compound  space group  system  theory  remark  result  measured
LaFe$_{4}$Al$_{8}$  I4/mmm, No. 139  -0.75% biaxial strain in the (001) plane  PBEsol+DMFT  -  electronic heat capacity coefficient γ 131.7 mJ/(mol K²)  -
amorphous W50Nb32Ni18  -  -  r2SCAN  a learned potential made the glass; some cells are partly ordered  states at Fermi level 0.81 per eV per atom; bare Sommerfeld coefficient 2.3 ×10⁻⁴ k_B/K per atom  -
LaCO  C2/m, No. 12  -  a learned potential, harmonic, on a structure that the potential relaxed and DFT didn't  -  ratio of the lowest phonon gap's upper edge to its lower (1 if there is no gap) by a learned potential 3.55; zero-point energy by a learned potential 64.8 meV per atom; vibrational entropy at 298 K by a learned potential 69.9 J/(mol K)  -
TiNi$_{6}$Ge  P4/mmm, No. 123  -  r2SCAN  -  energy above hull 20 meV/atom; cohesive energy 4.90 eV/atom; states at Fermi level 0.33 per eV per atom; unenhanced Sommerfeld coefficient 6.16 mJ/(mol K²); density 8.76 g/cm³  -
MgRhCu$_{2}$  P4/mmm, No. 123  -  r2SCAN  -  energy above hull 46 meV/atom; cohesive energy 3.92 eV/atom; states at Fermi level 0.53 per eV per atom; unenhanced Sommerfeld coefficient 5.00 mJ/(mol K²); density 7.98 g/cm³  -
K$_{2}$FeF$_{5}$  Pnma, No. 62  -  r2SCAN+U  -  vibrational entropy (50 K) 24.0 J/(mol K); vibrational entropy (100 K) 77.6 J/(mol K); vibrational entropy (200 K) 168.8 J/(mol K); vibrational entropy (298 K) 235.2 J/(mol K); vibrational entropy (600 K) 364.8 J/(mol K); vibrational entropy (1000 K) 464.8 J/(mol K)  -
CeAcSbO$_{2}$  I4mm, No. 107  -  r2SCAN  -  energy above hull 9 meV/atom; cohesive energy 6.06 eV/atom; states at Fermi level 0.50 per eV per atom; unenhanced Sommerfeld coefficient 5.85 mJ/(mol K²); density 7.58 g/cm³; formation energy with spin-orbit coupling -2.921 eV/atom  -
RhZn$_{2}$Al$_{6}$  P$\bar{6}$2m, No. 189  -  PBEsol+DMFT  -  electronic heat capacity coefficient γ 6.336 mJ/(mol K²)  -
Ni$_{6}$Pd$_{2}$Pt  P4$_{2}$/mnm, No. 136  -  r2SCAN  -  energy above hull 45 meV/atom; cohesive energy 4.65 eV/atom; states at Fermi level 0.86 per eV per atom; unenhanced Sommerfeld coefficient 18.36 mJ/(mol K²); density 11.46 g/cm³; formation energy with spin-orbit coupling 0.001 eV/atom  -
MoAs$_{2}$  P6$_{3}$/mmc, No. 194  on the lattice of CrAs2  PBEsol+DMFT  -  electronic heat capacity coefficient γ 0.849 mJ/(mol K²)  -
SrO$_{2}$  C2/c, No. 15  -  PBEsol  -  mean linear thermal expansion coefficient at 300 K 9.637 10⁻⁶/K; mean Grüneisen parameter at 300 K 0.879; heat capacity at constant pressure at 300 K 63.12 J/(mol K); entropy at 298.15 K 75.72 J/(mol K)  SrO2 (I4/mmm): heat capacity = 69 J/(mol K) (298 K), standard entropy = 59 J/(mol K) (298 K)
Ni2In3 with Pt on 3 of 8 Ni sites and Pb on 5 of 12 In sites  -  -  r2SCAN  it fails the test of stability  volume change on forming from the elements -5.61 %; heat of formation -0.145 eV/atom; energy above competing phases 0.16 eV/atom  -
Co$_{2}$C  Pnnm, No. 58  (110) surface, 6.1 Å film  PBEsol+DMFT  -  electronic heat capacity coefficient γ 23.745 mJ/(mol K²)  -
β-Li$_{3}$AsO$_{4}$  -  -  r2SCAN  -  isochoric heat capacity (50 K) 12.0 J/(mol K); isochoric heat capacity (100 K) 41.6 J/(mol K); isochoric heat capacity (200 K) 101.6 J/(mol K); isochoric heat capacity (298 K) 138.4 J/(mol K); isochoric heat capacity (600 K) 179.2 J/(mol K); isochoric heat capacity (1000 K) 192.0 J/(mol K)  -
AlNiO$_{3}$  R3c, No. 161  on the lattice of TiNiO3  PBEsol+DMFT  -  electronic heat capacity coefficient γ 18.325 mJ/(mol K²)  -
La$_{6}$Rh$_{3}$Au  P2$_{1}$/m, No. 11  -  r2SCAN  -  energy above hull 10 meV/atom; cohesive energy 5.04 eV/atom; states at Fermi level 0.57 per eV per atom; unenhanced Sommerfeld coefficient 13.4 mJ/(mol K²); density 7.49 g/cm³; formation energy with spin-orbit coupling -0.707 eV/atom  -
Ti$_{6}$PdAu  Pm$\bar{3}$, No. 200  -  r2SCAN  -  energy above hull 1 meV/atom; cohesive energy 4.82 eV/atom; states at Fermi level 0.80 per eV per atom; unenhanced Sommerfeld coefficient 15.12 mJ/(mol K²); density 7.52 g/cm³; formation energy with spin-orbit coupling -0.382 eV/atom  -
YMgIr  Pnma  -  r2SCAN  -  energy above hull 0.0 meV/atom; cohesive energy 5.03 eV/atom; states at Fermi level 0.42 per eV per atom; unenhanced Sommerfeld coefficient 2.94 mJ/(mol K²); density 8.27 g/cm³; formation energy with spin-orbit coupling -0.690 eV/atom  -
WMoNi$_{14}$  P4/mmm, No. 123  -  r2SCAN  -  energy above hull 43 meV/atom; cohesive energy 4.91 eV/atom; states at Fermi level 0.85 per eV per atom; unenhanced Sommerfeld coefficient 32.0 mJ/(mol K²); density 10.35 g/cm³; formation energy with spin-orbit coupling 0.011 eV/atom  -
Na$_{4}$Sc$_{3}$PaSe$_{8}$  R$\bar{3}$m, No. 166  -  r2SCAN  -  energy above hull 22 meV/atom; cohesive energy 4.43 eV/atom; states at Fermi level 0.52 per eV per atom; unenhanced Sommerfeld coefficient 19.5 mJ/(mol K²); density 4.73 g/cm³; formation energy with spin-orbit coupling -1.747 eV/atom  -
LaMg$_{2}$MnN$_{4}$  Pmn2$_{1}$, No. 31  -  r2SCAN  -  isochoric heat capacity (50 K) 21.6 J/(mol K); isochoric heat capacity (100 K) 56.0 J/(mol K); isochoric heat capacity (200 K) 116.0 J/(mol K); isochoric heat capacity (298 K) 149.6 J/(mol K); isochoric heat capacity (600 K) 184.0 J/(mol K); isochoric heat capacity (1000 K) 193.6 J/(mol K)  -
Sc$_{3}$TaRu$_{4}$  I4/mmm, No. 139  -  r2SCAN  -  energy above hull 0.0 meV/atom; cohesive energy 6.31 eV/atom; states at Fermi level 0.42 per eV per atom; unenhanced Sommerfeld coefficient 7.92 mJ/(mol K²); density 9.31 g/cm³; formation energy with spin-orbit coupling -0.661 eV/atom  -
ScCo$_{3}$As$_{2}$  C2/m, No. 12  -  r2SCAN  -  energy above hull 105 meV/atom; cohesive energy 4.49 eV/atom; states at Fermi level 0.57 per eV per atom; unenhanced Sommerfeld coefficient 7.98 mJ/(mol K²); density 7.60 g/cm³  -
Ta$_{5}$GeSi$_{2}$  I4/mcm, No. 140  -  r2SCAN  -  energy above hull 0.0 meV/atom; cohesive energy 7.23 eV/atom; states at Fermi level 0.35 per eV per atom; unenhanced Sommerfeld coefficient 6.64 mJ/(mol K²); density 13.41 g/cm³; formation energy with spin-orbit coupling -0.616 eV/atom  -